First-principles data

Task: estimate the r2SCAN+rVV10 result for SrAu2O4(101) (I41/a) covered by TiN(100) (Fm-3m).
Answer: shortest interatomic distance across the interface 1.66 Å and dipole potential step across the interface -1.56 eV

Task: estimate the r2SCAN+rVV10 result for Tl3PrS3 (P21/m).
Answer: minimum Pr–S interatomic distance 2.82 Å and minimum Tl–S interatomic distance 2.93 Å

Q: What does LDA give for a neutral O interstitial in NiV2O6 (nickel metavanadate) (C2/c) (36 atoms per supercell)?
A: The net magnetic moment of the simulation cell (spin only) is 8 Bohr magnetons and the largest atomic spin magnetic moment is 1.517 Bohr magnetons.

Q: What does PBEsol+DMFT give for Zr4FeNiBi2 (Pm)?
A: The largest local d moment surviving at long times in the paramagnet is 0.264 Bohr magnetons, the maximum instantaneous local moment of a d shell is 1.781 Bohr magnetons and the quasiparticle mass renormalization is 1.121.